When C13H10N4O5 in No. 5 is calculated with r2SCAN+D3(BJ), the unit cell volume is 609.2 Å³ and the number of atoms in the cell is 64.

We ran HSE06 on Ti2W5 in R-3m and found that its unit cell volume (hexagonal axes, 21 atoms) is 331.1 Å³.

We ran PET-OMAD-S (machine-learned potential) on hexagonal cesium cadmium bromide and found that its unit cell volume is 336.5 Å³ and its number of atoms in the cell is 10.

When TaVMoRh in No. 216 is calculated with SCAN, the unit cell volume (16 atoms) is 239.4 Å³ and the volume per atom is 14.96 Å³.

We ran PBEsol on ZrNb4C2N3 in No. 160 and found that its unit cell volume (hexagonal axes) is 329.8 Å³ and its number of atoms in the cell is 30.

We ran r2SCANh on SnGeTe2 in No. 8 and found that its unit cell volume is 244.8 Å³ and its number of formula units Z is 2.

We ran r2SCAN+D4 on Ga3Al2As5 in R3m and found that its unit cell volume (hexagonal axes) is 676.8 Å³ and its number of formula units Z is 3.

When Sc2B3 in Cmcm is calculated with r²SCAN, the unit cell volume (20 atoms) is 228.0 Å³.

We ran r²SCAN on LaPaN2Se in No. 38 and found that its unit cell volume (10 atoms) is 206.5 Å³.

We ran PET-OMat-S+D3(BJ) (machine-learned potential) on Na2MgCl4 in No. 65 and found that its unit cell volume is 329.0 Å³ and its number of formula units Z is 2.

When Pt8CuAg in No. 83 is calculated with MACE-MPA-0 (machine-learned potential), the unit cell volume (Z = 1) is 154.1 Å³ and the volume per atom is 15.41 Å³.

When Zn4S2SeTe in I-42m is calculated with PBEsol, the unit cell volume (16 atoms) is 351.9 Å³.

When PbZnS2 in No. 115 is calculated with PBE, the unit cell volume (4 atoms) is 108.9 Å³.

When Ti4Pd in I4/mmm is calculated with PET-OMAD-S (machine-learned potential), the unit cell volume (Z = 2) is 159.9 Å³ and the volume per atom is 15.99 Å³.

When EuCuAs in No. 109 is calculated with r²SCAN, the unit cell volume (12 atoms) is 251.9 Å³.

We ran PET-OMat-S (machine-learned potential) on In4CuO7 in No. 12 and found that its unit cell volume (24 atoms) is 343.0 Å³.

We ran r²SCAN on Fr2NiH2F2 in Fmmm and found that its unit cell volume is 686.8 Å³ and its number of formula units Z is 4.

We ran SevenNet-0 (machine-learned potential) on InB3P3As in No. 8 and found that its unit cell volume (Z = 2) is 237.0 Å³ and its volume per atom is 14.81 Å³.

When B20 cobalt monosilicide in No. 198 is calculated with OFR2, the unit cell volume is 84.24 Å³, the number of formula units Z is 4 and the volume per atom is 10.53 Å³.

We ran PET-OMAD-S (machine-learned potential) on Ga6AlInP8 in No. 6 and found that its unit cell volume is 332.5 Å³ and its number of formula units Z is 1.

We ran N12 on Sn2SeTe in No. 166 and found that its unit cell volume (hexagonal axes) is 696.0 Å³ and its number of formula units Z is 6.

When PdPt2Sb2 in R-3m is calculated with HSE06, the unit cell volume (hexagonal axes, 15 atoms) is 295.9 Å³.

We ran HSE06 on Fe6MnCo2 in No. 148 (remark: doubtful) and found that its unit cell volume (hexagonal axes) is 339.5 Å³ and its number of formula units Z is 3.

We ran r²SCAN on Y2Ni3Ga in P63/mmc and found that its unit cell volume is 191.9 Å³, its number of formula units Z is 2 and its volume per atom is 15.99 Å³.

We ran SevenNet-0 (machine-learned potential) on α-cristobalite silica in No. 92 and found that its unit cell volume (Z = 4) is 184.3 Å³.

When antimony oxybromide in No. 129 is calculated with vdW-DF-cx (remark: doubtful: it relaxed to a cell whose proportions differ from the given one's by over 8%), the unit cell volume is 118.9 Å³ and the number of atoms in the cell is 6.

When phenakite-type FLiBe is calculated with r2SCAN+D3, the unit cell volume (hexagonal axes) is 1328 Å³ and the number of formula units Z is 18.

When GaTa(BO3)2 in No. 148 is calculated with r²SCAN, the unit cell volume (hexagonal axes, 30 atoms) is 368.4 Å³ and the volume per atom is 12.28 Å³.

We ran r²SCAN on Fe3Ge in No. 225 and found that its unit cell volume (16 atoms) is 190.1 Å³.

When Sr3CdZn5O9 in No. 9 is calculated with PBEsol, the unit cell volume (Z = 4) is 1043 Å³.

When TiCrIrZn in F-43m is calculated with r²SCAN, the unit cell volume (Z = 4) is 226.2 Å³.

We ran Stillinger-Weber (force field) on Cd3Zn2Te5 in Imm2 and found that its unit cell volume is 632.3 Å³ and its number of formula units Z is 2.